DFT results

Al₂As₃Cs₃ (P2₁/m) was studied in r2SCAN+rVV10, where its Cs 5p orbital occupancy per atom equals 5.9, its VBM-referenced center of mass of the occupied Cs 5p partial DOS equals -9.37 eV, its Al 3p orbital occupancy per atom equals 1.8, its As 4s orbital occupancy per atom equals 1.6, its VBM-referenced center of mass of the occupied As 4s partial DOS equals -9.70 eV and its As 4p orbital occupancy per atom equals 4.3. AgLuTe₂ (P-42₁m) was studied in r2SCAN+rVV10, where its Ag 4d orbital occupancy per atom equals 9.9, its VBM-referenced center of mass of the occupied Ag 4d partial DOS equals -4.25 eV, its Lu 5d orbital occupancy per atom equals 2.0, its Lu 4f orbital occupancy per atom equals 14, its VBM-referenced center of mass of the occupied Lu 4f partial DOS equals -5.57 eV and its Te 5s orbital occupancy per atom equals 1.7. MnTe₃Th (Cmcm) was studied in r2SCAN+rVV10, where its Mn 3d orbital occupancy per atom equals 5.4, its VBM-referenced center of mass of the occupied Mn 3d partial DOS equals -3.69 eV, its Th 6d orbital occupancy per atom equals 2.5, its Th 5f orbital occupancy per atom equals 0.6, its VBM-referenced center of mass of the occupied Th 5f partial DOS equals -2.00 eV and its Te 5s orbital occupancy per atom equals 1.7. Within r2SCAN+U, BaDy₂NiO₅ (Immm) is found to have a Ba 5p orbital occupancy per atom of 5.9, a VBM-referenced center of mass of the occupied Ba 5p partial DOS of -11.87 eV, a Dy 5d orbital occupancy per atom of 1.3, a VBM-referenced center of mass of the occupied Dy 5d partial DOS of -3.12 eV, a Ni 3d orbital occupancy per atom of 8.2 and a VBM-referenced center of mass of the occupied Ni 3d partial DOS of -2.94 eV. CuGa₂Ir₃Mg₃ (P-62m) was studied in r²SCAN, where its Ir 5d orbital occupancy per atom equals 8.4, its occupied Ir 5d band center relative to the Fermi level equals -2.61 eV, its Cu 3d orbital occupancy per atom equals 9.8, its occupied Cu 3d band center relative to the Fermi level equals -3.33 eV, its Ga 4s orbital occupancy per atom equals 1.2 and its occupied Ga 4s band center relative to the Fermi level equals -7.62 eV. Within r²SCAN, Ta2Ga3Al4 (C2/m) is found to have a Ta 5d orbital occupancy per atom of 4.4, an occupied Ta 5d band center relative to the Fermi level of -2.36 eV, a Ga 4s orbital occupancy per atom of 1.0, an occupied Ga 4s band center relative to the Fermi level of -6.77 eV, a Ga 4p orbital occupancy per atom of 2.1 and an occupied Ga 4p band center relative to the Fermi level of -4.24 eV. Within r²SCAN, Ir₂PdRh₉ (P4/mmm) is found to have a Rh 4d orbital occupancy per atom of 8.1, an occupied Rh 4d band center relative to the Fermi level of -3.15 eV, an Ir 5d orbital occupancy per atom of 7.8, an occupied Ir 5d band center relative to the Fermi level of -3.71 eV, a Pd 4d orbital occupancy per atom of 9.1 and an occupied Pd 4d band center relative to the Fermi level of -3.50 eV. monoclinic GeAs (C2/m) was studied in r2SCAN+rVV10, where its Ge 4s orbital occupancy per atom equals 1.3, its VBM-referenced center of mass of the occupied Ge 4s partial DOS equals -9.36 eV, its Ge 4p orbital occupancy per atom equals 2.5, its As 4s orbital occupancy per atom equals 1.7, its VBM-referenced center of mass of the occupied As 4s partial DOS equals -10.75 eV and its As 4p orbital occupancy per atom equals 3.4. Within r2SCAN+rVV10, CeRb₃S₈Sm₃ (R-3m) is found to have a S 3p orbital occupancy per atom of 4.8 and a VBM-referenced center of mass of the occupied S 3p partial DOS of -1.16 eV. Within r²SCAN, AlCr₂MnSe₆ (R3) is found to have a Mn 3d orbital occupancy per atom of 5.3, an occupied Mn 3d band center relative to the Fermi level of -3.52 eV, an Al 3p orbital occupancy per atom of 1.8, a Cr 3d orbital occupancy per atom of 4.7, an occupied Cr 3d band center relative to the Fermi level of -2.51 eV and a Se 4p orbital occupancy per atom of 4.6. Al₆La₂PdSi₄ (R-3m) was studied in r²SCAN, where its Al 3p orbital occupancy per atom equals 2.0, its occupied Al 3p band center relative to the Fermi level equals -4.14 eV, its Si 3p orbital occupancy per atom equals 3.1 and its occupied Si 3p band center relative to the Fermi level equals -3.08 eV. Within r²SCAN, Cu₂MgS₄Ti (I-42m) is found to have a Cu 3d orbital occupancy per atom of 9.7, a VBM-referenced center of mass of the occupied Cu 3d partial DOS of -1.71 eV, a Ti 3d orbital occupancy per atom of 2.6, a VBM-referenced center of mass of the occupied Ti 3d partial DOS of -2.76 eV, a S 3p orbital occupancy per atom of 5.0 and a VBM-referenced center of mass of the occupied S 3p partial DOS of -3.56 eV. Within r²SCAN, CuS₂Sc (P2/m) is found to have a Cu 3d orbital occupancy per atom of 9.7, a VBM-referenced center of mass of the occupied Cu 3d partial DOS of -2.19 eV, a Sc 3d orbital occupancy per atom of 1.7, a S 3p orbital occupancy per atom of 4.9 and a VBM-referenced center of mass of the occupied S 3p partial DOS of -3.65 eV. Ba₂Ga₅SnSr₃ (P-6m2) was studied in r²SCAN, where its Sn 5s orbital occupancy per atom equals 1.7, its occupied Sn 5s band center relative to the Fermi level equals -6.56 eV, its Sn 5p orbital occupancy per atom equals 4.3 and its occupied Sn 5p band center relative to the Fermi level equals -1.13 eV. Au₄InMg₂Y (R-3m) was studied in r²SCAN, where its Y 4d orbital occupancy per atom equals 2.3, its occupied Y 4d band center relative to the Fermi level equals -2.61 eV, its Au 5d orbital occupancy per atom equals 9.7, its occupied Au 5d band center relative to the Fermi level equals -4.97 eV, its In 5s orbital occupancy per atom equals 1.5 and its occupied In 5s band center relative to the Fermi level equals -5.68 eV. AsBi₂SbSc₄ (P2/m) was studied in r2SCAN+rVV10, where its Sc 3d orbital occupancy per atom equals 1.8, its occupied Sc 3d band center relative to the Fermi level equals -2.26 eV, its Bi 6s orbital occupancy per atom equals 1.7, its occupied Bi 6s band center relative to the Fermi level equals -10.94 eV, its Bi 6p orbital occupancy per atom equals 3.9 and its occupied Bi 6p band center relative to the Fermi level equals -2.40 eV. Within r²SCAN, BaCuGe₃Sr (Fmmm) is found to have a Ba 5p orbital occupancy per atom of 6.0, an occupied Ba 5p band center relative to the Fermi level of -13.48 eV, a Cu 3d orbital occupancy per atom of 9.8, an occupied Cu 3d band center relative to the Fermi level of -3.13 eV, a Ge 4s orbital occupancy per atom of 1.5 and an occupied Ge 4s band center relative to the Fermi level of -8.51 eV. Ga₂Pt₂ScY (P-3m1) was studied in r²SCAN, where its Ga 4s orbital occupancy per atom equals 1.2, its occupied Ga 4s band center relative to the Fermi level equals -6.83 eV, its Ga 4p orbital occupancy per atom equals 2.4 and its occupied Ga 4p band center relative to the Fermi level equals -2.91 eV. Within r2SCAN+rVV10, C₁₃H₉Cu₂IN₄ (P2₁/m) is found to have a Cu 3d orbital occupancy per atom of 9.7, a VBM-referenced center of mass of the occupied Cu 3d partial DOS of -1.35 eV, a C 2p orbital occupancy per atom of 2.5, a VBM-referenced center of mass of the occupied C 2p partial DOS of -5.93 eV, a N 2p orbital occupancy per atom of 3.3 and a VBM-referenced center of mass of the occupied N 2p partial DOS of -5.77 eV. Within r2SCAN+rVV10, BaCuS₃ (P2₁) is found to have a Ba 5p orbital occupancy per atom of 6.0, an occupied Ba 5p band center relative to the Fermi level of -12.47 eV, a Cu 3d orbital occupancy per atom of 9.6, an occupied Cu 3d band center relative to the Fermi level of -2.68 eV, a S 3p orbital occupancy per atom of 4.8 and an occupied S 3p band center relative to the Fermi level of -3.02 eV. Within r²SCAN, AsCsF₆Rb₂ (P2₁/c) is found to have an As 4p orbital occupancy per atom of 1.2, a VBM-referenced center of mass of the occupied As 4p partial DOS of -5.19 eV, a F 2p orbital occupancy per atom of 5.7 and a VBM-referenced center of mass of the occupied F 2p partial DOS of -3.43 eV. Within r²SCAN, Ca2MnAu4Ga3 (P-4m2) is found to have a Mn 3d orbital occupancy per atom of 5.4, an occupied Mn 3d band center relative to the Fermi level of -3.55 eV, an Au 5d orbital occupancy per atom of 9.6, an occupied Au 5d band center relative to the Fermi level of -5.21 eV, a Ga 4s orbital occupancy per atom of 1.5 and an occupied Ga 4s band center relative to the Fermi level of -6.56 eV. CLa₂MgRu (P4/mmm) was studied in r²SCAN, where its La 5d orbital occupancy per atom equals 2.4, its occupied La 5d band center relative to the Fermi level equals -1.74 eV, its La 4f orbital occupancy per atom equals 0.2, its occupied La 4f band center relative to the Fermi level equals -1.44 eV, its Ru 4d orbital occupancy per atom equals 7.1 and its occupied Ru 4d band center relative to the Fermi level equals -2.16 eV. Within r²SCAN, CaIr2GaSi (P4/nmm) is found to have an Ir 5d orbital occupancy per atom of 8.3, an occupied Ir 5d band center relative to the Fermi level of -3.14 eV, a Ga 4s orbital occupancy per atom of 1.2, an occupied Ga 4s band center relative to the Fermi level of -7.08 eV, a Ga 4p orbital occupancy per atom of 2.2 and an occupied Ga 4p band center relative to the Fermi level of -3.95 eV. Within r²SCAN, Al₂La₃Sn₃ (Cmcm) is found to have a Sn 5s orbital occupancy per atom of 1.3, an occupied Sn 5s band center relative to the Fermi level of -7.55 eV, a Sn 5p orbital occupancy per atom of 2.7 and an occupied Sn 5p band center relative to the Fermi level of -2.50 eV. Au₈GaZn₂ (C2/m) was studied in r²SCAN, where its Au 5d orbital occupancy per atom equals 9.7, its occupied Au 5d band center relative to the Fermi level equals -4.69 eV, its Zn 3d orbital occupancy per atom equals 10, its occupied Zn 3d band center relative to the Fermi level equals -7.76 eV, its Ga 4s orbital occupancy per atom equals 1.4 and its occupied Ga 4s band center relative to the Fermi level equals -6.69 eV. Within r²SCAN, Ga₄La₂Ni₃Pt (P-4m2) is found to have a Pt 5d orbital occupancy per atom of 8.9, an occupied Pt 5d band center relative to the Fermi level of -3.77 eV, a Ga 4s orbital occupancy per atom of 1.2, an occupied Ga 4s band center relative to the Fermi level of -6.59 eV, a Ga 4p orbital occupancy per atom of 2.3 and an occupied Ga 4p band center relative to the Fermi level of -2.88 eV. AcK₃La₂Se₆ (C2/m) was studied in r2SCAN+rVV10, where its Ac 5f orbital occupancy per atom equals 0.5, its VBM-referenced center of mass of the occupied Ac 5f partial DOS equals -1.72 eV, its Se 4p orbital occupancy per atom equals 4.9 and its VBM-referenced center of mass of the occupied Se 4p partial DOS equals -0.98 eV. Within r2SCAN+rVV10, La6Ge2Te3S (C2/m) is found to have a La 5d orbital occupancy per atom of 2.0, an occupied La 5d band center relative to the Fermi level of -2.67 eV, a La 4f orbital occupancy per atom of 0.2, an occupied La 4f band center relative to the Fermi level of -1.99 eV, a Ge 4s orbital occupancy per atom of 1.3 and an occupied Ge 4s band center relative to the Fermi level of -7.64 eV. β-silver gallate was studied in r²SCAN, where its Ag 4d orbital occupancy per atom equals 9.9, its VBM-referenced center of mass of the occupied Ag 4d partial DOS equals -1.54 eV, its Ga 4s orbital occupancy per atom equals 0.5, its VBM-referenced center of mass of the occupied Ga 4s partial DOS equals -6.30 eV, its Ga 4p orbital occupancy per atom equals 0.8 and its VBM-referenced center of mass of the occupied Ga 4p partial DOS equals -4.05 eV. Within r2SCAN+rVV10, C6H4O2N2 (P-1) is found to have a C 2p orbital occupancy per atom of 2.7, a VBM-referenced center of mass of the occupied C 2p partial DOS of -5.08 eV, a H 1s orbital occupancy per atom of 0.7, a VBM-referenced center of mass of the occupied H 1s partial DOS of -5.93 eV, an O 2p orbital occupancy per atom of 4.1 and a VBM-referenced center of mass of the occupied O 2p partial DOS of -5.02 eV. CaGa₂PdZn (I-4m2) was studied in r²SCAN, where its Ga 4p orbital occupancy per atom equals 2.8 and its occupied Ga 4p band center relative to the Fermi level equals -2.65 eV.